Crystal, Symmetry, Case, Functional, Result
orthorhombic CuTiTeO5, Pmma, -, r²SCAN+rVV10, net magnetization 0.0 Bohr magnetons per atom
rhombohedral La2CdPtO6, R-3, uniaxially strained by +2.4% along [1-100], r²SCAN, V/N 14 A^3/atom
trigonal Y3CuAu2, P-3m1, -, r²SCAN, ρλ along the worst axis 16.4 ×10⁻¹⁶ Ω m²
MnAlF5, C2/c, -, r²SCAN+U, second-order elastic constant C11 231 GPa; second-order elastic constant C12 21.3 GPa; second-order elastic constant C13 78.8 GPa; second-order elastic constant C22 111 GPa; second-order elastic constant C23 39.0 GPa; second-order elastic constant C33 161 GPa